With r²SCAN+rVV10, we obtain for Au(111) on HfC(001) (rock salt structure) a W<sub>sep</sub> of 1.91 J/m2, an effective work of adhesion min(W<sub>sep</sub>, 2γ_metal) of 1.91 J/m2, a contact angle θ of 55.9 degrees and an interface spacing of 2.42 Å.
With DFT-r2SCAN, we obtain for MgRh<sub>4</sub>Zn<sub>2</sub>Si (space group P4/mmm, #123) an atomic volume of 13.3 Å³ per atom.
With HISS, we obtain for a (001) slab of CaMgS<sub>2</sub> (ca. 8 Å thick, in the ordered crystal's own setting) a CBM depth below vacuum of 1.47 eV.
Calculations on C12H30Cl3CoN6 (space group R-3) with r²SCAN+rVV10 yield an atomic volume of 8.4 Å³ per atom.
With MACE-MPA-0 (machine-learned potential), we obtain for Cs2NaLiZn2O4 (space group Cm) a Hill-averaged shear modulus G<sub>H</sub> of 16.33 GPa, a Hill Young's modulus E<sub>H</sub> of 42.41 GPa, a Poisson's ratio ν<sub>H</sub> in the Hill approximation of 0.299, an aggregate compressional wave velocity V<sub>P</sub> of 3.480 km/s, a polycrystalline transverse sound velocity of 1.863 km/s and a Debye temperature Θ<sub>D</sub> from the average sound velocity of 239.5 K.
Calculations on AuAlTe (space group C2/m, #12) with r²SCAN+rVV10 yield a main component V<sub>zz</sub> of the EFG tensor at Al of 2.00 ×10²¹ V/m², an aluminum electric field gradient (EFG) asymmetry parameter of 0.20, a magnitude of the Al quadrupole coupling constant of 7.09 MHz, a highest nuclear quadrupole resonance frequency of aluminum of 2.11 MHz, a main component V<sub>zz</sub> of the EFG tensor at Te of 14.9 ×10²¹ V/m² and a tellurium electric field gradient (EFG) asymmetry parameter of 0.66.
Calculations on Cu6NbVTe8 (space group P-4m2) with MACE-MPA-0 (machine-learned potential) yield an atomic volume of 27.0 Å³ per atom.
Calculations on MgHg<sub>4</sub>S<sub>4</sub>Se (space group R3m, #160) (-1.6% (0001) biaxial strain) with CHGNet 0.3.0 (machine-learned potential) yield a min. optical phonon freq. at Γ (imag. as negative) of 16.93 1/cm.